Calculated properties

Crystal, Functional, Remark, Result
Ni3Sn4(001) (C2/m) on top of BAs(110) (F-43m), r²SCAN+rVV10, this method failed a lab check: work of separation, W_sep 1.36 J/m^2
SrMg(100) (Pm-3m) on top of CaO(100) (Fm-3m), r²SCAN+rVV10, this method failed a lab check: work of separation, W_sep 0.774 J/m^2
CaF2(110) (Fm-3m) on top of LuNiSb(110) (F-43m), r²SCAN+rVV10, -, W_sep 0.819 J/m^2; shortest interatomic distance across the interface 2.16 Å; interfacial dipole -2.69 eV
Pm-3m ScPd3(100) on I-4 ZnIn2Se4(100), r²SCAN+rVV10, this method failed a lab check: work of separation, W_sep 1.75 J/m^2
PdS2(001) (Pbca) on top of CuInSe2(103) (I-42d), r²SCAN+rVV10, -, W_sep 0.353 J/m^2; shortest interatomic distance across the interface 2.16 Å; interfacial dipole -0.245 eV
"Fm-3m LiBr(100) on I-4 ZnAl2Se4(001), fit 2", r²SCAN+rVV10, -, W_sep 0.341 J/m^2; shortest interatomic distance across the interface 2.45 Å; interfacial dipole -2.12 eV
InAs(100) (F-43m) on top of MoO3(100) (Pnma), r²SCAN+rVV10, -, W_sep 0.32 J/m^2; shortest interatomic distance across the interface 2.39 Å; interfacial dipole -1.85 eV
NiAl(110) (Pm-3m) on top of MoB2(10-14) (R-3m), r²SCAN+rVV10, -, W_sep 3.14 J/m^2; shortest interatomic distance across the interface 2.02 Å; contact potential across the interface 0.0474 eV
Cmcm Y3Ge4(001) on Fd-3m Ge(111), r²SCAN+rVV10, this method failed a lab check: work of separation, W_sep 1.71 J/m^2
"MoN(11-20) (P6_3mc) on top of ZnGa2O4(111) (Fd-3m), lattice match 2", r²SCAN+rVV10, this method failed a lab check: work of separation, W_sep 2.34 J/m^2
P-6m2 MoP(0001) on Cmc21 SrBi2Ta2O9(110), r²SCAN+rVV10, this method failed a lab check: work of separation, W_sep 2.20 J/m^2
FeNi3(100) (Pm-3m) on top of InTaO4(010) (P2/c), r²SCAN+rVV10, this method failed a lab check: work of separation, W_sep 2.02 J/m^2
P21/c Ba3P14(010) on Fm-3m NaI(100), r²SCAN+rVV10, -, W_sep 0.22 J/m^2; shortest interatomic distance across the interface 2.85 Å; interfacial dipole 0.42 eV
SnSb2Te4(0001) (R-3m) on top of ThO2(111) (Fm-3m), r²SCAN+rVV10, -, W_sep 0.324 J/m^2; shortest interatomic distance across the interface 3.07 Å; interfacial dipole 0.105 eV
bilayer SnF4, r²SCAN+rVV10, -, work of separation W_sep 0.519 J/m^2; in-plane interlayer spring constant per unit area (k_∥) 59.6 GPa/nm; interlayer gap between outermost atomic planes 0.051 Å
CuCl(110) (F-43m) on top of CuInS2(110) (I-42d), r²SCAN+rVV10, -, W_sep 0.83 J/m^2; shortest interatomic distance across the interface 2.19 Å; interfacial dipole 0.05 eV
TiAl(110) (P4/mmm) on top of Ni2B(101) (I4/mcm), r²SCAN+rVV10, -, W_sep 4.22 J/m^2; shortest interatomic distance across the interface 2.22 Å; contact potential across the interface -0.78 eV
CaSe(100) (Fm-3m) on top of MgS(100) (Fm-3m), r²SCAN+rVV10, -, W_sep 0.344 J/m^2; shortest interatomic distance across the interface 3.12 Å; interfacial dipole -0.0180 eV
"NbN(10-10) (P-6m2) on top of TaC(100) (Fm-3m), lattice match 2", r²SCAN+rVV10, -, W_sep 1.51 J/m^2; shortest interatomic distance across the interface 2.08 Å; contact potential across the interface 1.92 eV
I-42d AgInSe2(103) on P63/mmc CuScO2(10-10), r²SCAN+rVV10, -, W_sep 0.795 J/m^2; shortest interatomic distance across the interface 2.19 Å; interfacial dipole 1.25 eV
CuAlO2(10-10) (P6_3/mmc) on top of AgBr(100) (Fm-3m), r²SCAN+rVV10, -, W_sep 0.54 J/m^2; shortest interatomic distance across the interface 2.70 Å; interfacial dipole 0.05 eV
Ca2Si(011) (Pnma) on top of ZrS3(001) (P2_1/m), r²SCAN+rVV10, -, W_sep 1.62 J/m^2; shortest interatomic distance across the interface 2.66 Å; interfacial dipole -2.64 eV
I4/mmm TiAl3(101) on Pnma P2O5(100), r²SCAN+rVV10, this method failed a lab check: work of separation, W_sep 0.25 J/m^2
LuVO4(100) (I4_1/amd) on top of Ag3PS4(100) (Pmn2_1), r²SCAN+rVV10, -, W_sep 0.64 J/m^2; shortest interatomic distance across the interface 2.37 Å; interfacial dipole 0.19 eV
AgYTe2(001) (P-42_1m) on top of HfO2(001) (P4_2/nmc), r²SCAN+rVV10, -, W_sep 0.68 J/m^2; shortest interatomic distance across the interface 2.28 Å; interfacial dipole -0.02 eV
interface between Cd(0001) and SiC(10−10) (4H type), r²SCAN+rVV10, this method failed its lab check, W_sep 1.85 J/m^2; work of adhesion (lesser of the work of separation and twice the metal surface energy) 0.92 J/m^2; contact angle 0 degrees
Fm-3m TiN(100) on I4/mmm Pt2Si(100), r²SCAN+rVV10, -, W_sep 1.74 J/m^2; shortest interatomic distance across the interface 1.93 Å; contact potential across the interface -2.53 eV
BeTe(111)B (F-43m) on top of Ag2BaSnSe4(010) (I222), r²SCAN+rVV10, -, W_sep 0.553 J/m^2; shortest interatomic distance across the interface 2.12 Å; interfacial dipole 0.454 eV
AuZn(100) (Pm-3m) on top of Co2B(101) (I4/mcm), r²SCAN+rVV10, -, W_sep 3.40 J/m^2; shortest interatomic distance across the interface 2.11 Å; contact potential across the interface -0.153 eV
Pt(111) (Fm-3m) on top of HfB2(0001) (P6/mmm), r²SCAN+rVV10, -, W_sep 6.41 J/m^2; shortest interatomic distance across the interface 2.57 Å; contact potential across the interface 1.04 eV
P-4m2 InGaP2(001) [zincblende (100)] on P21/m HfSe3(001), r²SCAN+rVV10, -, W_sep 0.30 J/m^2; shortest interatomic distance across the interface 3.21 Å; interfacial dipole 0.18 eV
P21/c Ba2TiO4(10-1) on Pca21 ZrO2(110), r²SCAN+rVV10, -, W_sep 1.86 J/m^2; shortest interatomic distance across the interface 2.09 Å; interfacial dipole -0.62 eV